{"formula": "N3 Ta1 U1", "sg": "Pnma", "xc": "DFT (r2SCAN)", "total magnetization [μB per formula unit]": 1.96}
{"formula": "Mn6InSn", "sg": "P-6m2", "xc": "DFT (LDA)", "remark": "not the ground state", "total magnetization [μB per formula unit]": 8.69}
{"formula": "trivanadium pentoxide (V3O5)", "sg": "Cmcm", "xc": "r2SCAN+rVV10", "total magnetization [μB per formula unit]": 5.00}
{"formula": "potassium trichloride (KCl3)", "sg": "C2/m", "xc": "r2SCAN+rVV10", "total magnetization [μB per formula unit]": 0.00}
{"formula": "rubidium cobalt fluoride (RbCoF3)", "sg": "P-3m1", "xc": "PBE+U", "remark": "another spin order may be lower", "total magnetization [μB per formula unit]": 2.0}
{"formula": "Cd1 Cu1 F4", "sg": "R-3", "xc": "DFT (PBE)", "total magnetization [μB per formula unit]": 1.00}
{"formula": "Hg1 O6 Ta2", "sg": "Cmc21", "xc": "DFT (PBE)", "total magnetization [μB per formula unit]": 0.00}
{"formula": "La1 Ni2 O7 V1", "sg": "Pmmn", "xc": "PBE+U", "total magnetization [μB per formula unit]": 0.00}
{"formula": "Cs2NiGeBr6", "sg": "P-3m1", "xc": "DFT (r2SCAN)", "total magnetization [μB per formula unit]": 0.00}
{"formula": "MgAl2SnAs4", "sg": "I-42m", "xc": "HSEsol", "total magnetization [μB per formula unit]": 0.00}
{"formula": "Al1 N2 Si1 Ti4", "sg": "Amm2", "xc": "DFT (r2SCAN)", "remark": "the magnetic order is undecided", "total magnetization [μB per formula unit]": 0.00}
{"formula": "Al6 C3 N2", "sg": "R-3m", "xc": "DFT (r2SCAN)", "total magnetization [μB per formula unit]": 0.00}
{"formula": "Co1 Si3 Th1", "sg": "I4mm", "xc": "DFT (r2SCAN)", "total magnetization [μB per formula unit]": 0.00}
{"formula": "Au2 Ba3", "sg": "R-3", "xc": "DFT (r2SCAN)", "total magnetization [μB per formula unit]": 0.00}
{"formula": "Co1 Ni7", "sg": "Fm-3m", "xc": "AM05", "total magnetization [μB per formula unit]": 5.99}
{"formula": "Cr3 I4 Li3 Te4", "sg": "R3m", "xc": "DFT (r2SCAN)", "remark": "the magnetic order is undecided", "total magnetization [μB per formula unit]": 9.00}
{"formula": "Al1 Bi1 Cu16 Ge7 S32 Zn7", "sg": "Cm", "xc": "B3LYP", "total magnetization [μB per formula unit]": 0.00}
{"formula": "Br1 Cl3 Nd4 O4", "sg": "P4mm", "xc": "DFT (PBE)", "remark": "4f moments left out", "total magnetization [μB per formula unit]": 0.00}
{"formula": "Cu2 Hg1 Se1 Sn1 Te3", "sg": "Cm", "xc": "DFT (r2SCAN)", "total magnetization [μB per formula unit]": 0.00}
{"formula": "Ir1 Ni2", "sg": "Cmcm", "xc": "DFT (r2SCAN)", "total magnetization [μB per formula unit]": 2.54}
{"formula": "Ru3 Ta1", "sg": "Fm-3m", "xc": "DFT (r2SCAN)", "total magnetization [μB per formula unit]": 3.93}
{"formula": "Na3 O6 Os1 Sr2", "sg": "C2/m", "xc": "DFT (r2SCAN)", "total magnetization [μB per formula unit]": 0.00}
{"formula": "B2 HfRu", "sg": "Pm-3m", "xc": "DFT (r2SCAN)", "total magnetization [μB per formula unit]": 0.00}
{"formula": "Hf1 Mn3 Ta2", "sg": "P4/mmm", "xc": "DFT (r2SCAN)", "total magnetization [μB per formula unit]": 0.47}
{"formula": "Ga1 O6 V2", "sg": "C2/m", "xc": "TPSS", "remark": "another spin order may be lower", "total magnetization [μB per formula unit]": 1.00}
{"formula": "Cr1 La1 S3", "sg": "Pnma", "xc": "r2SCAN+rVV10", "total magnetization [μB per formula unit]": 0.00}
{"formula": "Nb3Ir", "sg": "Pm-3n", "xc": "B3LYP", "total magnetization [μB per formula unit]": 0.00}
{"formula": "Cu2Be13Te14", "sg": "Pm", "xc": "r2SCAN+rVV10", "total magnetization [μB per formula unit]": 0.00}
{"formula": "Ge2 Mn3 Sr1", "sg": "P63/mmc", "xc": "DFT (r2SCAN)", "total magnetization [μB per formula unit]": 3.50}
{"formula": "TiSn2O6", "sg": "P42/mnm", "xc": "DFT (r2SCAN)", "total magnetization [μB per formula unit]": 0.00}
{"formula": "B4 Ti1 Y1", "sg": "Cmmm", "xc": "DFT (r2SCAN)", "total magnetization [μB per formula unit]": 0.5}
{"formula": "Al4 Co3 Mn1", "sg": "R-3m", "xc": "DFT (r2SCAN)", "remark": "the magnetic order is undecided", "total magnetization [μB per formula unit]": 0.00}